DFT results

We ran LDA on tetragonal IrNiSi4 [P4/mmm] and found that its volume of the conventional unit cell is 83.50 Å³, its number of atoms in the cell is 6 and its volume per atom is 13.92 Å³.

When orthorhombic Li2WO4 [Fddd] is calculated with GGA-PBE, the volume of the conventional unit cell is 901.0 Å³ and the number of atoms in the cell is 56.

When In2TeSe [Ima2] is calculated with PET-OMAD-S (machine-learned potential), the volume of the conventional unit cell is 457.9 Å³ and the number of formula units Z is 4.

When monoclinic MgSiO3 [C2/m] is calculated with rigid-ion Morse (force field), the volume of the conventional unit cell (Z = 4) is 203.1 Å³ and the volume per atom is 10.15 Å³.

When Zn3Al3Si2TaO14 [P321] is calculated with GGA-PBEsol, the volume of the conventional unit cell is 243.5 Å³ and the number of atoms in the cell is 23.

We ran GGA-PBE on tetragonal HfAlC2 [P4/mmm] and found that its volume of the conventional unit cell is 46.47 Å³, its number of atoms in the cell is 4 and its volume per atom is 11.62 Å³.

When tetragonal NaLiI6O16 [P-4] is calculated with vdW-DF, the volume of the conventional unit cell (24 atoms) is 396.2 Å³ and the volume per atom is 16.51 Å³.

We ran r²SCAN on orthorhombic CsHgZnSe2 [Cmme] and found that its volume of the conventional unit cell (Z = 4) is 655.1 Å³.

We ran r²SCAN+U on orthorhombic NiFe2O4 [Imma] and found that its volume of the conventional unit cell (56 atoms) is 589.1 Å³.

We ran r²SCAN+D3(BJ) on monoclinic Cd2I3Br [Pm] and found that its volume of the conventional unit cell is 415.4 Å³ and its number of formula units Z is 2.

We ran GFN1-xTB (tight binding) on Ga3BP4 [Amm2] and found that its volume of the conventional unit cell is 318.4 Å³, its number of formula units Z is 2 and its volume per atom is 19.90 Å³.

We ran GGA-PBEsol on NaLiBe2P2 [P-3m1] and found that its volume of the conventional unit cell is 90.84 Å³, its number of formula units Z is 1 and its volume per atom is 15.14 Å³.

We ran GGA-PBE on delta′-Ti2N [I41/amd] and found that its volume of the conventional unit cell (12 atoms) is 152.9 Å³.

When tetragonal Ta3Rh4Sn [P4/mmm] is calculated with GGA-PBE, the volume of the conventional unit cell is 129.2 Å³ and the number of atoms in the cell is 8.

We ran r²SCAN on Lu2CSb [P63/mmc] and found that its volume of the conventional unit cell is 162.9 Å³ and its number of atoms in the cell is 8.

When rhombohedral MgHg3SeTe3 [R3m] is calculated with PET-MAD-S 1.6+D3(BJ) (machine-learned potential), the volume of the conventional unit cell (hexagonal axes) is 784.4 Å³, the number of atoms in the cell is 24 and the volume per atom is 32.68 Å³.